DFT results

VLi2KCl6 in R-3; r2SCAN+U+rVV10; 3p-projected electron count per K site in the occupied bands: 6.0; normalized first moment of the occupied K 3p projected density of states about the VBM: -12.23 eV; 3d-projected electron count per V site in the occupied bands: 3.4; normalized first moment of the occupied V 3d projected density of states about the VBM: -1.87 eV; 3p-projected electron count per Cl site in the occupied bands: 5.6; normalized first moment of the occupied Cl 3p projected density of states about the VBM: -2.32 eV
MgNaAsTe3 in P21/m; r2SCAN+rVV10; 4s-projected electron count per As site in the occupied bands: 1.9; normalized first moment of the occupied As 4s projected density of states about the VBM: -10.20 eV; 4p-projected electron count per As site in the occupied bands: 2.9; normalized first moment of the occupied As 4p projected density of states about the VBM: -3.54 eV; 5s-projected electron count per Te site in the occupied bands: 1.9; normalized first moment of the occupied Te 5s projected density of states about the VBM: -10.41 eV
AlPd5Ge in P4/mmm; r²SCAN; 4p-projected electron count per Ge site in the occupied bands: 2.7; occupied Ge 4p band center relative to the Fermi level: -3.79 eV
TiCrCuS4 in P2/m; r²SCAN; 3p-projected electron count per S site in the occupied bands: 4.7; occupied S 3p band center relative to the Fermi level: -3.76 eV
AlPS4 in P21/c; r2SCAN+rVV10; 3p-projected electron count per Al site in the occupied bands: 1.6; 3p-projected electron count per P site in the occupied bands: 2.8; 3p-projected electron count per S site in the occupied bands: 4.5; normalized first moment of the occupied S 3p projected density of states about the VBM: -2.54 eV
Rb6H4Se in Cmcm; r2SCAN+rVV10; 4p-projected electron count per Rb site in the occupied bands: 6.0; normalized first moment of the occupied Rb 4p projected density of states about the VBM: -11.27 eV; 1s-projected electron count per H site in the occupied bands: 1.6; normalized first moment of the occupied H 1s projected density of states about the VBM: -1.24 eV; 4p-projected electron count per Se site in the occupied bands: 5.4; normalized first moment of the occupied Se 4p projected density of states about the VBM: -0.59 eV
IrAsP in P21; r²SCAN; 3p-projected electron count per P site in the occupied bands: 3.4; normalized first moment of the occupied P 3p projected density of states about the VBM: -4.03 eV
Fe2Rb7O8 in P21/c; r2SCAN+U; 4p-projected electron count per Rb site in the occupied bands: 5.9; normalized first moment of the occupied Rb 4p projected density of states about the VBM: -10.92 eV; 3d-projected electron count per Fe site in the occupied bands: 5.8; normalized first moment of the occupied Fe 3d projected density of states about the VBM: -5.20 eV; 2p-projected electron count per O site in the occupied bands: 5.1; normalized first moment of the occupied O 2p projected density of states about the VBM: -2.55 eV
ZnNaHP2O7 in P-1; r²SCAN; 3d-projected electron count per Zn site in the occupied bands: 10; normalized first moment of the occupied Zn 3d projected density of states about the VBM: -3.52 eV; 1s-projected electron count per H site in the occupied bands: 0.4; normalized first moment of the occupied H 1s projected density of states about the VBM: -7.74 eV; 3p-projected electron count per P site in the occupied bands: 1.1; normalized first moment of the occupied P 3p projected density of states about the VBM: -5.34 eV
Rh4Zr3Mg in R-3m; r²SCAN; 4d-projected electron count per Zr site in the occupied bands: 2.9; occupied Zr 4d band center relative to the Fermi level: -3.22 eV; 4d-projected electron count per Rh site in the occupied bands: 8.4; occupied Rh 4d band center relative to the Fermi level: -3.18 eV
Fe5Si in Cmmm; r²SCAN; 3d-projected electron count per Fe site in the occupied bands: 6.8; occupied Fe 3d band center relative to the Fermi level: -2.61 eV; 3p-projected electron count per Si site in the occupied bands: 3.2; occupied Si 3p band center relative to the Fermi level: -4.72 eV
SnSrOTe in Pbcm; r2SCAN+rVV10; 5s-projected electron count per Te site in the occupied bands: 1.8; normalized first moment of the occupied Te 5s projected density of states about the VBM: -10.01 eV; 5p-projected electron count per Te site in the occupied bands: 5.0; normalized first moment of the occupied Te 5p projected density of states about the VBM: -1.27 eV
YMg7Ni5 in Imm2; r²SCAN; 4d-projected electron count per Y site in the occupied bands: 2.7; occupied Y 4d band center relative to the Fermi level: -1.96 eV; 3d-projected electron count per Ni site in the occupied bands: 9.0; occupied Ni 3d band center relative to the Fermi level: -1.58 eV
RhY4Sb in P21/m; r²SCAN; 5p-projected electron count per Sb site in the occupied bands: 3.9; occupied Sb 5p band center relative to the Fermi level: -2.97 eV
HfZrTiNi3PdAs4 in Pm; r²SCAN; 4p-projected electron count per As site in the occupied bands: 3.8; occupied As 4p band center relative to the Fermi level: -4.41 eV
AuPd2Ba in R-3m; r²SCAN; 5p-projected electron count per Ba site in the occupied bands: 6.0; occupied Ba 5p band center relative to the Fermi level: -13.73 eV; 4d-projected electron count per Pd site in the occupied bands: 9.5; occupied Pd 4d band center relative to the Fermi level: -2.45 eV; 5d-projected electron count per Au site in the occupied bands: 9.7; occupied Au 5d band center relative to the Fermi level: -4.28 eV